First-principles data

PBEsol run on rhombohedral CoNiCu₄ [R3̄m], neutral copper antisite on the nickel site (Cu_Ni), pure-element reservoirs, 24-atom supercell (remark: doubtful: it includes the strain energy of another functional's geometry) finished: formation energy = -0.24 eV
PBE run on monoclinic PdNiSi₂ [P2₁/m], neutral nickel antisite on the silicon site (Ni_Si) (6-fold site), pure-element reservoirs, 32-atom supercell finished: formation energy = 1.43 eV
PET-OMat-S (machine-learned potential) run on ZnSiPAs [R3m], neutral As-on-P antisite, 28-atom cell, from the pure elements finished: formation energy = 0.39 eV
MACE-MPA-0 (machine-learned potential) run on hexagonal NaLaNi₄Si₂ [P6̄m2], neutral native sodium interstitial (Naᵢ), pure-element reservoirs, 32-atom supercell finished: formation energy = -0.14 eV
vdW-DF-cx run on zinc-blende gallium phosphide [F4̄3m], neutral native phosphorus interstitial (Pᵢ), Ga-rich environment, 32 atoms per supercell (remark: doubtful: it includes the strain energy of another functional's geometry) finished: formation energy = 5.05 eV
LDA run on Ge3Si3N8 [P-6], neutral Si-on-Ge antisite, 28-atom cell, from the pure elements (remark: doubtful: it includes the strain energy of another functional's geometry) finished: formation energy = -2.43 eV
PBE run on ScAlSb2 [R3m], neutral Al vacancy, 28-atom cell, from the pure elements finished: formation energy = 2.75 eV
r²SCAN run on A15 niobium-tin, neutral tin antisite on the niobium site (Sn_Nb), Sn-rich environment, 32 atoms per supercell finished: formation energy = 0.06 eV
PBEsol run on rhombohedral Li₂TaNbO₆ [R3], neutral vacant lithium site (Va_Li) (site 2 of 2), pure-element reservoirs, 40-atom supercell finished: formation energy = 5.16 eV
PBE run on monoclinic Ge₅Si₉ [C2], neutral vacant germanium site (Va_Ge) (site 1 of 3), Si-rich environment, 28 atoms per supercell finished: formation energy = 3.54 eV
r2SCAN+U run on trigonal Ag₂MnTeO₆ [P3̄1c], neutral vacant oxygen site (Va_O), O-rich chemical potentials finished: formation energy = 2.74 eV
PBE run on monoclinic AgCu₄Al₅ [Cm], neutral silver antisite on the copper site (Ag_Cu) (next to 2 Ag, 7 Al and 3 Cu), pure-element reservoirs, 30-atom supercell (remark: doubtful: it includes the strain energy of another functional's geometry) finished: formation energy = 0.76 eV
rVV10 run on tetragonal AgTa₂Sb₃ [P4̄m2], neutral vacant silver site (Va_Ag), pure-element reservoirs, 24-atom supercell (remark: doubtful: it includes the strain energy of another functional's geometry) finished: formation energy = -0.34 eV
WC run on trigonal In₅GaAs₅Sb [P3m1], neutral vacant indium site (Va_In) (site 1 of 5), pure-element reservoirs, 48-atom supercell (remark: doubtful: it includes the strain energy of another functional's geometry) finished: formation energy = 2.20 eV
MACE-MPA-0 (machine-learned potential) run on Al2NP [R3m], neutral N vacancy, 28-atom cell, from the pure elements finished: formation energy = 3.57 eV
SevenNet-0 (machine-learned potential) run on trigonal HfTi₂ [P3̄m1], neutral vacant titanium site (Va_Ti) (next to 12 Ti), Ti-rich environment, 24 atoms per supercell finished: formation energy = 1.64 eV
SCAN run on monoclinic TiHf₃NbC₅ [Cm], neutral vacant carbon site (Va_C) (site 4 of 5), pure-element reservoirs, 30-atom supercell (remark: doubtful: it includes the strain energy of another functional's geometry) finished: formation energy = 1.37 eV
PBEsol run on tetragonal K₃Ta₂NbO₉ [P4/mmm], neutral fluorine interstitial (Fᵢ), pure-element reservoirs, 30-atom supercell finished: formation energy = 0.81 eV
r²SCAN run on orthorhombic Ag₂S (silver sulfide) [Cmcm], neutral vacant silver site (Va_Ag), Ag-rich chemical potentials finished: formation energy = 0.91 eV
PBE run on HfW5N6 [P-31m], neutral H interstitial, 36-atom cell, from the pure elements finished: formation energy = 1.82 eV
optB88-vdW run on alpha-CaAlF5 [C2/c], neutral Al vacancy, 28-atom cell, from the pure elements (remark: doubtful: it includes the strain energy of another functional's geometry) finished: formation energy = 16.77 eV
PET-OMAD-S (machine-learned potential) run on hexagonal HfZr [P6̄m2], neutral vacant hafnium site (Va_Hf), Zr-rich environment, 36 atoms per supercell finished: formation energy = 2.19 eV
r2SCAN+rVV10 run on orthorhombic Zr₂TiSnN₄Cl₄ [Fmm2], neutral native zirconium interstitial (Zrᵢ), pure-element reservoirs, 36-atom supercell finished: formation energy = -0.99 eV
r2SCAN+U run on tetragonal Ba₂FeO₄ [I4/mmm], neutral vacant oxygen site (Va_O), O-rich chemical potentials finished: formation energy = 1.37 eV